According to r²SCAN, Sr3Pt2Sn2 (space group Pbcm) has an E above hull of 0.0 meV/atom, a cohesive energy per atom of 4.25 eV/atom, a D(E$_{F}$) of 0.36 per eV per atom, a bare electronic specific heat coefficient γ of 6.02 mJ/(mol K²), a density of 7.66 g/cm3 and a formation energy per atom including spin-orbit coupling of -0.903 eV/atom. According to r²SCAN, monoclinic La$_{2}$RhPd (space group C2/m, no. 12) has an E above hull of 0.0 meV/atom, a cohesive energy per atom of 5.19 eV/atom, a D(E$_{F}$) of 0.61 per eV per atom, a bare electronic specific heat coefficient γ of 5.76 mJ/(mol K²) and a density of 8.18 g/cm3. According to r²SCAN, TaCoP (space group P21/m) has an E above hull of 40 meV/atom, a cohesive energy per atom of 6.12 eV/atom, a D(E$_{F}$) of 0.61 per eV per atom, a bare electronic specific heat coefficient γ of 4.29 mJ/(mol K²), a density of 11.97 g/cm3 and a formation energy per atom including spin-orbit coupling of -0.758 eV/atom. According to r²SCAN, tetragonal SrY$_{4}$Pd$_{5}$ (space group P4/mmm, no. 123) has an E above hull of 26 meV/atom, a cohesive energy per atom of 4.71 eV/atom, a D(E$_{F}$) of 0.57 per eV per atom, a bare electronic specific heat coefficient γ of 13.3 mJ/(mol K²) and a density of 7.28 g/cm3. At the r²SCAN level, CaPtIn3 (space group Pnma) shows an E above hull of 45 meV/atom, a cohesive energy per atom of 3.64 eV/atom, a D(E$_{F}$) of 0.26 per eV per atom, a bare electronic specific heat coefficient γ of 3.05 mJ/(mol K²), a density of 8.13 g/cm3 and a formation energy per atom including spin-orbit coupling of -0.638 eV/atom. At the r²SCAN level, tetragonal La$_{3}$YAl$_{4}$ (space group P4/mmm, no. 123) shows an E above hull of 72 meV/atom, a cohesive energy per atom of 4.18 eV/atom, a D(E$_{F}$) of 0.29 per eV per atom, a bare electronic specific heat coefficient γ of 5.52 mJ/(mol K²) and a density of 4.79 g/cm3. According to r²SCAN, orthorhombic Fe$_{2}$CoSnC (space group Cmmm, no. 65) has an E above hull of 265 meV/atom, a cohesive energy per atom of 4.82 eV/atom, a D(E$_{F}$) of 0.42 per eV per atom, a bare electronic specific heat coefficient γ of 5.00 mJ/(mol K²), a density of 8.49 g/cm3 and a formation energy per atom including spin-orbit coupling of 0.167 eV/atom. At the r²SCAN level, tetragonal Ca$_{7}$Sb$_{3}$O$_{2}$ (space group I4/mmm, no. 139) shows an E above hull of 54 meV/atom, a cohesive energy per atom of 4.17 eV/atom, a D(E$_{F}$) of 0.30 per eV per atom, a bare electronic specific heat coefficient γ of 8.5 mJ/(mol K²), a density of 3.88 g/cm3 and a formation energy per atom including spin-orbit coupling of -1.842 eV/atom. At the r²SCAN level, Y5NiCu4 (space group P4/mmm) shows an E above hull of 36 meV/atom, a cohesive energy per atom of 4.32 eV/atom, a D(E$_{F}$) of 0.63 per eV per atom, a bare electronic specific heat coefficient γ of 14.7 mJ/(mol K²) and a density of 6.16 g/cm3. At the r²SCAN level, trigonal NiAuSi$_{2}$ (space group P$\bar{3}$m1, no. 164) shows an E above hull of 77 meV/atom, a cohesive energy per atom of 4.56 eV/atom, a D(E$_{F}$) of 0.36 per eV per atom, a bare electronic specific heat coefficient γ of 3.40 mJ/(mol K²), a density of 8.75 g/cm3 and a formation energy per atom including spin-orbit coupling of -0.215 eV/atom. In experiments on Cr3B4 (Immm), the density is 5.8 g/cm³ (orthorhombic, D7b type, calculated from lattice constants). At the r²SCAN level, orthorhombic Cr$_{3}$B$_{4}$ (space group Immm, no. 71) shows an E above hull of 11 meV/atom, a cohesive energy per atom of 5.41 eV/atom, a D(E$_{F}$) of 0.44 per eV per atom, a bare electronic specific heat coefficient γ of 7.21 mJ/(mol K²) and a density of 5.77 g/cm3. According to r2SCAN+rVV10, orthorhombic La$_{4}$CBiSb (space group Cmcm, no. 63) has an E above hull of 52 meV/atom, a cohesive energy per atom of 5.16 eV/atom, a D(E$_{F}$) of 0.55 per eV per atom, a bare electronic specific heat coefficient γ of 9.03 mJ/(mol K²), a density of 6.90 g/cm3 and a formation energy per atom including spin-orbit coupling of -0.874 eV/atom.